DFT results

SnAlMn$_{4}$Ge [C2/m, no. 12]
functional: r²SCAN
cell volume V: 451.6 Å³
number of formula units Z: 4
volume per atom: 16.13 Å³

HfNbO4 [Cmmm]
functional: MACE-MPA-0 (machine-learned potential)
cell volume V: 150.8 Å³
number of formula units Z: 2

ScCaRaSbO$_{6}$ [F$\bar{4}$3m, no. 216]
functional: HSE06
cell volume V (40 atoms): 542.4 Å³
volume per atom: 13.56 Å³

AlInAu$_{4}$ [C2/m, no. 12]
functional: r²SCAN
cell volume V: 215.0 Å³
number of formula units Z: 2

cesium hexachlorocerate(IV) [Fm$\bar{3}$m, no. 225]
functional: PBEsol
cell volume V: 1177 Å³
number of formula units Z: 4
volume per atom: 32.70 Å³

SiGe$_{7}$ [Pmm2, no. 25]
functional: PET-MAD-S 1.6 (machine-learned potential)
cell volume V (16 atoms): 361.2 Å³
volume per atom: 22.57 Å³

FeSi2 [P4/mmm]
functional: LDA
cell volume V: 36.07 Å³
number of formula units Z: 1

LiCo4Au2Cd [Pmmm]
functional: PET-OMat-S (machine-learned potential)
cell volume V (8 atoms): 115.3 Å³
volume per atom: 14.41 Å³

CaCu5-type Co$_{5}$Y
functional: MACE-MPA-0 (machine-learned potential)
cell volume V: 82.99 Å³
number of atoms in the cell: 6

In2Ga3Sb5 [I-4m2]
functional: PBEsol+D3
cell volume V: 618.0 Å³
number of atoms in the cell: 20

LiNa$_{3}$Te$_{2}$ [P$\bar{4}$m2, no. 115]
functional: PBEsol
cell volume V (6 atoms): 177.7 Å³
volume per atom: 29.61 Å³

Np$_{3}$YLi$_{4}$S$_{8}$ [R$\bar{3}$m, no. 166]
functional: r²SCAN
cell volume V (hexagonal axes): 1027 Å³
number of atoms in the cell: 48

CaCs$_{2}$I$_{3}$Cl [Immm, no. 71]
functional: PBEsol
cell volume V (14 atoms): 622.9 Å³

AgCu$_{3}$Ta$_{6}$ [Amm2, no. 38]
functional: HSE06
cell volume V (20 atoms): 324.2 Å³

trigonal barium disilicide
functional: r²SCAN
cell volume V: 76.49 Å³
number of formula units Z: 1

Sc$_{2}$Pa$_{2}$CsAs$_{5}$ [R$\bar{3}$m, no. 166]
functional: PBE
cell volume V (hexagonal axes): 782.7 Å³
number of atoms in the cell: 30
volume per atom: 26.09 Å³

VCrLiO$_{4}$ [Imma, no. 74]
functional: r²SCAN+U
cell volume V (28 atoms): 281.4 Å³

Zn$_{3}$Hg$_{2}$S$_{4}$Se [R3m, no. 160]
functional: Stillinger-Weber (force field)
cell volume V (hexagonal axes): 672.8 Å³
number of formula units Z: 3
volume per atom: 22.43 Å³

Ba2Sb2Se5 [P21/c]
functional: MACE-MPA-0 (machine-learned potential)
cell volume V (18 atoms): 607.6 Å³

In$_{2}$GaN$_{3}$ [Imm2, no. 44]
functional: PET-MAD-S 1.6 (machine-learned potential)
cell volume V: 168.9 Å³
number of formula units Z: 2

Ru$_{2}$ZrSi$_{2}$ [I4/mmm, no. 139]
functional: HSE06
cell volume V (10 atoms): 153.2 Å³

BiSc$_{3}$Se$_{4}$TeS [Cm, no. 8]
functional: r²SCAN+rVV10
cell volume V (20 atoms): 519.6 Å³

Al$_{2}$Ta$_{2}$Ti$_{5}$ [C2/m, no. 12]
functional: r²SCAN
cell volume V: 306.5 Å³
number of formula units Z: 2
volume per atom: 17.03 Å³

barium titanate [R$\bar{3}$, no. 148]
functional: PBEsol
cell volume V (hexagonal axes, 30 atoms): 421.2 Å³

potassium hexafluororuthenate(V) [R$\bar{3}$, no. 148]
functional: SevenNet-l3i5 (machine-learned potential)
cell volume V (hexagonal axes): 470.2 Å³
number of atoms in the cell: 24

Hg$_{2}$Ca$_{3}$As$_{3}$P [Cm, no. 8]
functional: PBEsol
cell volume V (Z = 2): 409.5 Å³
volume per atom: 22.75 Å³

In$_{2}$Te [C2/m, no. 12]
functional: PET-MAD-S 1.6 (machine-learned potential)
remark: doubtful
cell volume V (Z = 4): 367.0 Å³
volume per atom: 30.58 Å³

HfTiFeIr [F-43m]
functional: r²SCAN
cell volume V (16 atoms): 248.6 Å³

PtRhZr [P6$_{3}$/mmc, no. 194]
functional: PBEsol
cell volume V: 97.22 Å³
number of atoms in the cell: 6
volume per atom: 16.20 Å³

Sn$_{2}$PbZnO$_{6}$ [Cm, no. 8]
functional: PET-OMat-S (machine-learned potential)
cell volume V: 340.7 Å³
number of atoms in the cell: 20

AuNCO [R$\bar{3}$, no. 148]
functional: rev-vdW-DF2
cell volume V (hexagonal axes): 1311 Å³
number of atoms in the cell: 72

Pb4SnS5 [R-3m]
functional: r²SCAN
cell volume V (hexagonal axes): 787.2 Å³
number of atoms in the cell: 30
volume per atom: 26.24 Å³